PuRb$_{2}$S$_{3}$ (C2/m, No. 12) by r2SCAN+rVV10 -> electron effective mass m* 12.00 m_e
K2Tl2V2O7 (P-3m1), N on O's site by the study of a defect in DD-RSH-CAM (with r2SCAN's lattice and size correction) -> defect acceptor level above the VBM (DD-RSH-CAM) 0.95 eV, deepest defect level from the nearest band edge (DD-RSH-CAM) 0.95 eV
Al$_{3}$CuSe$_{5}$ (P1, No. 1) by r2SCAN -> electron Fröhlich coupling constant 0.371, e⁻ polaron binding energy 15 meV, m*$_{pol}$ (electron) 0.21 m_e, Fröhlich electron-phonon coupling parameter for holes 1.08, E$_{b}$ (hole polaron) 45 meV, effective LO phonon energy ħω_LO 41 meV
PbNa$_{3}$K$_{2}$ (R$\bar{3}$m, No. 166) by r2SCAN -> 400–700 nm absorption cross section per volume of a sphere in water in the small-particle limit 51 μm²/μm³, 700–1350 nm absorption cross section per volume of a sphere in water in the small-particle limit 6.6 μm²/μm³
As$_{2}$TeSe$_{2}$ (R$\bar{3}$m, No. 166) by r2SCAN+rVV10 -> E$_{exfol}$ 21.9 meV Å⁻², E$_{exf}$ 57 meV atom⁻¹, ionisation energy I of the free-standing layer 5.53 eV
orthorhombic antiperovskite Ba$_{3}$GeO, (100) surface plane, 11.3 Å thick film by SOGGA -> surface electron affinity 1.7 eV
RuZn$_{7}$Mg$_{24}$O$_{32}$ (Pm$\bar{3}$m, No. 221) by HSE06 -> calculated fundamental gap including spin–orbit effects 2.76 eV
Nb (110) on InPO$_{4}$ (112) by r2SCAN+rVV10 -> shortest distance across the interface 2.18 angstrom, dipole-induced potential shift at the interface -0.393 eV
TaSi$_{2}$P$_{4}$ (R3m, No. 160), (0001) surface plane by r2SCAN+D4 -> surface energy per unit area 0.1 J/m^2
Zn$_{2}$PdZr$_{2}$ (P4/mbm, No. 127) by r2SCAN -> ε″ (interband, 3 eV) 13, ε″ (interband, 5 eV) 6.2
Rh$_{6}$Fe$_{5}$Mg (Immm, No. 71) by r2SCAN -> Fe 3d contribution to N(E$_{F}$) in states per eV per Fe atom 0.91, Rh 4d contribution to N(E$_{F}$) in states per eV per Rh atom 0.18
CaSrTe$_{2}$ (P4/mmm, No. 123) by r2SCAN+rVV10 -> vibrational Helmholtz energy A$_{vib}$ at 50 K 19 meV atom⁻¹, vibrational Helmholtz energy A$_{vib}$ at 100 K 13 meV atom⁻¹, vibrational Helmholtz energy A$_{vib}$ at 200 K -15 meV atom⁻¹, vibrational Helmholtz energy A$_{vib}$ at 298 K -54 meV atom⁻¹, vibrational Helmholtz energy A$_{vib}$ at 600 K -219 meV atom⁻¹, vibrational Helmholtz energy A$_{vib}$ at 1000 K -497 meV atom⁻¹